Simulation summary

| Crystal | Space group | Method | Remark | Result |
|---|---|---|---|---|
| ThCr2Si2-type BaPd$_2$As$_2$ | I4/mmm, tetragonal | DFT (r2SCAN) | - | volume of the unit cell (Z = 2) 212.8 Å³ |
| Lu$_3$Zn$_2$P$_3$S$_2$ | R3m, rhombohedral | r²SCAN+rVV10 | - | volume of the unit cell (hexagonal axes) 614.7 Å³; number of formula units Z 3 |
| BaS2 | Immm | GAM | - | volume of the unit cell (Z = 2) 190.2 Å³ |
| ordered Al$_{0.5}$Ga$_{0.5}$P$_{0.625}$As$_{0.375}$ | Cm, monoclinic | GFN1-xTB (tight binding) | - | volume of the unit cell (32 atoms) 707.2 Å³ |
| Sr(NO3)2 | Pa-3 | DFT (r2SCAN) | - | volume of the unit cell (36 atoms) 468.7 Å³ |
| MnCoGeSi | P2$_1$, monoclinic | MACE-MPA-0 (machine-learned potential) | - | volume of the unit cell 95.21 Å³; number of atoms in the cell 8; volume per atom 11.90 Å³ |
| Zn$_3$P$_2$S$_8$ | P-4n2, tetragonal | hybrid DFT (HSE06) | - | volume of the unit cell 569.7 Å³; number of atoms in the cell 26; volume per atom 21.91 Å³ |
| MnFe2PdNi8 | Pmmm | MACE-MPA-0 (machine-learned potential) | - | volume of the unit cell (Z = 1) 140.2 Å³ |
| InTaN$_2$ | Ima2, orthorhombic | DFT (r2SCAN) | - | volume of the unit cell (16 atoms) 273.9 Å³; volume per atom 17.12 Å³ |
| TiO$_2$ | P6$_2$22, hexagonal | Buckingham (force field) | - | volume of the unit cell 192.6 Å³; number of atoms in the cell 9; volume per atom 21.40 Å³ |
| Li$_2$AlInTe$_4$ | I-4, tetragonal | DFT (r2SCAN) | - | volume of the unit cell 507.3 Å³; number of formula units Z 2 |
| B2 TiRu | - | DFT (PBE) | - | volume of the unit cell (Z = 1) 29.30 Å³ |
| Mg$_2$NiAu$_3$Zn$_{10}$ | Cm, monoclinic | DFT (PBEsol) | - | volume of the unit cell (Z = 2) 486.6 Å³ |
| FeNb3Se10 | Pm | r²SCAN+rVV10 | - | volume of the unit cell (14 atoms) 309.0 Å³ |
| MnCo4 | I4/m | MEAM (force field) | - | volume of the unit cell (10 atoms) 111.5 Å³; volume per atom 11.15 Å³ |
| Hf2O3(OH)2 | P21/c | DFT (r2SCAN) | - | volume of the unit cell (36 atoms) 350.6 Å³ |
| CsKSe | P4/nmm, tetragonal | PBE0 | - | volume of the unit cell (Z = 2) 241.5 Å³ |
| La$_2$GaAlS$_6$ | C2/m, monoclinic | MACE-MPA-0 (machine-learned potential) | - | volume of the unit cell 424.2 Å³; number of formula units Z 2 |
| YScGa2O4Se2 | I4mm | DFT (r2SCAN) | - | volume of the unit cell (20 atoms) 315.3 Å³ |
| SrCoAsH | P4/nmm, tetragonal | DFT (r2SCAN) | - | volume of the unit cell 135.7 Å³; number of formula units Z 2 |
| V$_4$SiSe$_8$ | F-43m, cubic | DFT (PBEsol) | - | volume of the unit cell 993.4 Å³; number of formula units Z 4 |
| ScPbPBr$_2$ | P-6m2, hexagonal | r²SCAN+rVV10 | - | volume of the unit cell (5 atoms) 182.5 Å³ |
| Mo$_2$F | Pbcn, orthorhombic | DFT (r2SCAN) | - | volume of the unit cell (Z = 4) 168.8 Å³ |
| SrHg$_3$Ga | I4mm, tetragonal | GAM | doubtful: it relaxed to a cell whose proportions differ from the given one's by over 8% | volume of the unit cell 308.8 Å³; number of atoms in the cell 10 |
| Cs$_6$Ag$_3$Ta$_2$SbTe$_{12}$ | Fddd, orthorhombic | r²SCANh | - | volume of the unit cell (Z = 8) 8173 Å³ |
| ScBiSe$_2$Cl$_2$ | Cm, monoclinic | rVV10 | - | volume of the unit cell (24 atoms) 676.4 Å³; volume per atom 28.19 Å³ |
| PtNi$_2$Si$_3$ | P-4m2, tetragonal | DFT (r2SCAN) | - | volume of the unit cell 81.68 Å³; number of atoms in the cell 6 |
| CsPd$_2$AlGe | P4/nmm, tetragonal | r²SCAN+rVV10 | - | volume of the unit cell (10 atoms) 249.9 Å³ |
| TaAs | I4$_1$md, tetragonal | PET-OMat-S (machine-learned potential) | - | volume of the unit cell 141.1 Å³; number of atoms in the cell 8 |
| Cd$_9$Li | P4/mmm, tetragonal | DFT (r2SCAN) | - | volume of the unit cell 209.4 Å³; number of formula units Z 1; volume per atom 20.94 Å³ |
| Ba$_6$Ge$_{25}$ clathrate | - | PBE+D3 | - | volume of the unit cell (Z = 4) 3089 Å³ |
| Ba$_2$SeTe | P4/mmm, tetragonal | DFT-LDA | - | volume of the unit cell 150.6 Å³; number of formula units Z 1; volume per atom 37.66 Å³ |